DFT results

| crystal | symmetry | functional | unit cell volume (Z = 4) [Å³] |
|---|---|---|---|
| Bi3 In2 Rb3 | Cmcm, no. 63 | r2SCAN+rVV10 | 1223 |